{"compound": "Ag3 P6 Si3 Sn2", "space_group": "I-43m, cubic", "system": "C(P) center", "method": "HSE06", "transition level above valence band (0/-1) [eV]": 0.02, "transition level below conduction band (0/-1) [eV]": 0.49}
{"compound": "amorphous WO3", "system": "interstitial O, mean over sites", "method": "HSE06", "remark": "this method missed its lab check; a learned potential made the glass; only 3 of 6 sites gave a value", "vertical level above valence band (charge -2 to -1) [eV]": 0.28, "vertical level below conduction band (charge -2 to -1) [eV]": 3.42}
{"compound": "Ga1 Ni2 Sb1 Ti2", "space_group": "I-42d, tetragonal", "system": "(0 0 1)-oriented surface, top layer 2 Ni, then Ti, from the bulk band edges", "method": "HSE06", "surface electron affinity [eV]": 3.77}
{"compound": "Dy3 Ga2", "space_group": "I4/mcm, tetragonal", "method": "r2SCAN", "energy above hull [meV/atom]": 0.0, "density [g/cm³]": 8.40}
{"compound": "Hf2Al", "space_group": "I4/mmm", "method": "HSE06", "density of states within about 0.2 eV of the Fermi level [states/eV per atom]": 0.312, "mean Fermi velocity [10⁵ m/s]": 7.286}
{"compound": "Al1 As5 Ga2 Tl2", "space_group": "R3m, rhombohedral", "system": "same cell size and shape as Tl2Ga2AlSb5", "method": "HSEsol", "density of states within about 0.2 eV of the Fermi level [states/eV per atom]": 0.043}
{"compound": "K2 Re3 Se6", "space_group": "C2/c, monoclinic", "method": "r2SCAN", "energy above hull [meV/atom]": 0.0, "cohesive energy [eV/atom]": 4.39, "density [g/cm³]": 6.77, "formation energy with spin-orbit coupling [eV/atom]": -0.781}
{"compound": "Ga1 Pt3 Si4 Y2", "space_group": "P-4m2, tetragonal", "method": "r2SCAN", "reflectance (450 nm) [%]": 47, "reflectance (550 nm) [%]": 44, "reflectance (633 nm) [%]": 48, "reflectance (650 nm) [%]": 48}
{"compound": "Cr3 Ni1 Rh4", "space_group": "I4/mmm, tetragonal", "method": "r2SCAN+SOC", "orbital moments (spins along c, Ni) [μB]": 0.059, "orbital moments (spins along a, Ni) [μB]": 0.055, "orbital moments (spins along a, Rh) [μB]": 0.019}
{"compound": "Am3 O6 Rb2", "space_group": "C2/m, monoclinic", "method": "r2SCAN", "sizes of spin moments (with spin-orbit coupling, Am) [μB]": 4.98, "net spin moment (with spin-orbit coupling) [μB per formula unit]": 16.50}
{"compound": "Zr2Si3C4Ge", "space_group": "R3m", "system": "at 6 GPa", "method": "r2SCAN", "remark": "without LO-TO splitting", "highest zone-center phonon frequency [cm-1]": 843}
{"compound": "Ge2 K2 O6 Th1", "space_group": "C2/m, monoclinic", "method": "r2SCAN shifted to the HSE06 gap", "refractive index at 589 nm (along b)": 1.82, "refractive index at 589 nm (at 7° from a)": 1.82, "refractive index at 589 nm (nearly perpendicular to the ab plane)": 1.83}
{"compound": "Cu16Al15SbSe16S16", "space_group": "C2", "method": "HSEsol", "calculated band gap with spin-orbit coupling [eV]": 1.78, "density [g/cm³]": 4.33, "energy above competing phases [meV/atom]": 32}
{"compound": "H1 N1 U1", "space_group": "R-3m, rhombohedral", "method": "r2SCAN", "calculated band gap [eV]": 0.00}
{"compound": "Mo2C (molybdenum hemicarbide)", "space_group": "R-3m, rhombohedral", "method": "r2SCAN", "absorption of a small sphere in water (400 to 700 nm) [μm²/μm³]": 11, "absorption of a small sphere in water (700 to 1350 nm) [μm²/μm³]": 4.8}
{"compound": "Ba1 Cu2 P2 S6", "space_group": "P-1, triclinic", "system": "holes", "method": "HSE06+SOC", "Seebeck coefficient at 600 K (doping 1e+18 per cm³) [μV/K]": 713, "Seebeck coefficient at 600 K (doping 1e+19 per cm³) [μV/K]": 515, "Seebeck coefficient at 600 K (doping 1e+20 per cm³) [μV/K]": 321, "Seebeck coefficient at 600 K (doping 1e+21 per cm³) [μV/K]": 145}
{"compound": "C2 Pb1 Ta1 Zr2", "space_group": "P6_3/mmc, hexagonal", "method": "r2SCAN", "bulk modulus [GPa]": 160}
{"compound": "As2 Hg1 Sn1", "space_group": "Pmm2, orthorhombic", "method": "HSE06", "remark": "doubtful: it includes the strain energy of another functional's geometry", "energy relative to the I-42d order [meV/atom]": 22.94}
{"compound": "ordered AlSb0.5As0.5", "space_group": "I-42d, tetragonal", "system": "As(Al) center", "method": "HSE06", "transition level above valence band (+2/+1) [eV]": 0.38, "transition level below conduction band (+2/+1) [eV]": 1.45, "transition level above valence band (+1/0) [eV]": 0.81, "transition level below conduction band (+1/0) [eV]": 1.02}
{"compound": "K1 Nb1 S2", "space_group": "P6_3/mmc, hexagonal", "method": "HSE06+SOC", "undoped conductivity over relaxation time (a, 900 K) [×10¹⁸ per Ω m s]": 0.0041}
{"compound": "Ta2Fe3Ir", "space_group": "P63/mmc", "method": "r2SCAN", "net magnetic moment [μB/atom]": 0.00}
{"compound": "Bi1 Fe1 O1", "space_group": "R-3m, rhombohedral", "method": "SevenNet-0 (machine-learned potential)", "volume [Å³/atom]": 17.4}
{"compound": "BaYZn3CoO7", "space_group": "Cmc21", "method": "HSE06", "sizes of the largest moments within atomic spheres (Co) [μB]": 2.90, "sizes of the largest moments within atomic spheres (O) [μB]": 0.20}
{"compound": "Na2HPO4 (sodium phosphate dibasic)", "space_group": "P2_1/c, monoclinic", "method": "HSE06", "calculated least direct gap [eV]": 6.82, "calculated band gap with spin-orbit coupling [eV]": 6.76}